tetragonal NaLiIn2Se4 (space group I-4) was studied in PET-OMat-S (machine-learned potential), where its volume of the unit cell equals 472.4 Å³ and its number of formula units Z equals 2.

Within r²SCAN+U, orthorhombic Ca14CdZnO16 (space group Pmmm) is found to have a unit cell volume of 431.4 Å³ and a number of formula units Z of 1.

Within r²SCAN+U+rVV10, monoclinic Pb2CrCl6 (space group P21/c) is found to have a unit cell volume of 439.0 Å³ and a number of formula units Z of 2.

CsYO2 (space group R-3m) was studied in r²SCAN+rVV10, where its unit cell volume (hexagonal axes, Z = 3) equals 219.0 Å³.

trigonal Sr3O2Se (space group P-3m1) was studied in WC, where its cell volume V (Z = 1) equals 123.3 Å³ and its volume per atom equals 20.55 Å³.

Fe7Pt (space group I4/mmm) was studied in r²SCAN+rVV10, where its conventional cell volume (16 atoms) equals 195.1 Å³.

Within r²SCAN+U, orthorhombic NiGaF5 (space group Pnna) is found to have a cell volume (Z = 4) of 308.0 Å³.

Within B3LYP, monoclinic LiSrBO3 (space group P21/c) is found to have a cell volume V of 290.9 Å³, a number of atoms in the cell of 24 and a volume per atom of 12.12 Å³.

tetragonal Mg2SnBi (space group P4/mmm) was studied in r²SCAN+rVV10, where its conventional cell volume equals 98.96 Å³, its number of atoms in the cell equals 4 and its volume per atom equals 24.74 Å³.

tetragonal FePd7 (space group I4/mmm) was studied in HSEsol, where its volume of the conventional unit cell (16 atoms) equals 227.7 Å³.

Within r²SCAN+rVV10, monoclinic Ga2TeSe2 (space group Cc) is found to have a volume of the conventional unit cell of 540.0 Å³ and a number of atoms in the cell of 20.

monoclinic FePdSbO5 (space group P21/c) was studied in r²SCAN+U+rVV10, where its unit cell volume equals 387.8 Å³, its number of formula units Z equals 4 and its volume per atom equals 12.12 Å³.

tetragonal ThIn4C4 (space group I4/m) was studied in DFT-r2SCAN, where its unit-cell volume (18 atoms) equals 294.7 Å³.

orthorhombic YMgGaSn (space group Pmmm) was studied in DFT-r2SCAN, where its conventional cell volume equals 89.68 Å³, its number of formula units Z equals 1 and its volume per atom equals 22.42 Å³.

monoclinic Na2HfBr6 (space group C2/m) was studied in PET-MAD-S 1.6 (machine-learned potential), where its unit cell volume (Z = 2) equals 563.5 Å³ and its volume per atom equals 31.31 Å³.

Within DFT-r2SCAN, tetragonal YAgSe2 (space group P-421m) is found to have a volume of the unit cell of 196.9 Å³ and a number of formula units Z of 2.